| Crystal | Space group | Theory | Band edge's slope at 300 K (valence edge at a fixed lattice) [meV/K] | Band edge's zero point shift (valence edge at a fixed lattice) [meV] | Band edge's shift at 300 K (valence edge at a fixed lattice) [meV] |
|---|---|---|---|---|---|
| ZnTe | F-43m | DFT-r2SCAN | 0.14 | 21 | 54 |